Calculated properties

UAgNaS₃ (P2₁/m, no. 11) | r²SCAN | unit cell volume: 287.9 Å³ | number of formula units Z: 2
Pb₅Se₂Te₃ (I4/mmm, no. 139) | PET-OMat-S (machine-learned potential) | cell volume V: 666.5 Å³ | number of formula units Z: 2 | volume per atom: 33.33 Å³
LiMn2VO6 (R3) | r²SCAN+rVV10 | volume of the conventional unit cell (hexagonal axes): 277.8 Å³ | number of atoms in the cell: 30
Ti6CN5 (P-3m1) | PET-OMat-S (machine-learned potential) | unit cell volume: 116.6 Å³ | number of formula units Z: 1